Computed values

In2PAs (P-6m2) by PET-MAD-S 1.6 (machine-learned potential) => unit cell volume 88.82 Å³, number of formula units Z 1
Ir3PtSn8 (Pm-3m) by MACE-MPA-0 (machine-learned potential) => unit cell volume (12 atoms) 265.9 Å³, volume per atom 22.16 Å³
LaGaO2 (P4/nmm) by r2SCAN => unit cell volume 137.4 Å³, number of atoms in the cell 8
TaNbWRu (P4mm) by r2SCAN+SOC => unit cell volume 65.19 Å³, number of atoms in the cell 4
L12 AuPd3 (Pm-3m) by EAM (force field) => unit cell volume 61.09 Å³, number of atoms in the cell 4
Ti6CrMn2Ir3 (Cmmm) by HSE06 => unit cell volume 333.4 Å³, number of formula units Z 2
Ba2UHfO6 (C2/m) by r2SCAN+U => unit cell volume 319.2 Å³, number of formula units Z 2, volume per atom 15.96 Å³
YMg4Pd (Cmcm) by r2SCAN => unit cell volume 542.6 Å³, number of atoms in the cell 24, volume per atom 22.61 Å³
Fe2AlO4 spinel (Fd-3m) by r2SCAN => unit cell volume (56 atoms) 565.0 Å³
ScAgSnS4 (Imma) by MACE-MPA-0+D3(BJ) (machine-learned potential) => unit cell volume 608.7 Å³, number of atoms in the cell 28
ZrMoCo4 (F-43m) by HSE06 => unit cell volume (Z = 4) 297.2 Å³, volume per atom 12.38 Å³
Cu2HgGeSe3Te (Cm) by HSE06 => unit cell volume 396.0 Å³, number of formula units Z 2
KTaF6 (R-3m) by PBEsol => unit cell volume (hexagonal axes) 418.1 Å³, number of atoms in the cell 24, volume per atom 17.42 Å³
LaIrH5 (Immm) by r2SCAN => unit cell volume 137.6 Å³, number of formula units Z 2
Mg2CuSn (P4/mmm) by PET-MAD-S 1.6 (machine-learned potential) => unit cell volume (4 atoms) 76.12 Å³
B4O5F2 (C2/m) by r2SCAN+rVV10 => unit cell volume 243.1 Å³, number of atoms in the cell 22
BaPr2MnS5 (I4/mcm) by r2SCAN => unit cell volume (36 atoms) 875.2 Å³, volume per atom 24.31 Å³
LiCuHBr (R3m) by PBE => unit cell volume (hexagonal axes, Z = 3) 206.0 Å³
Na3AuI2 (I4/mmm) by HISS+SOC => unit cell volume (12 atoms) 385.3 Å³
PbAu2ZnGa (P3m1) by HSE03 => unit cell volume (5 atoms) 111.2 Å³
Ni2CuIn3 (Cmmm) by PBE => unit cell volume (Z = 2) 216.9 Å³
BaCuSnSb (Cmcm) by PBEsol => unit cell volume 423.2 Å³, number of formula units Z 4
TbFe6Ge6 (Immm) by r2SCAN => unit cell volume 371.0 Å³, number of formula units Z 2
Mg2TiGeO6 (C2/m) by rigid-ion Morse (force field) => unit cell volume 194.8 Å³, number of atoms in the cell 20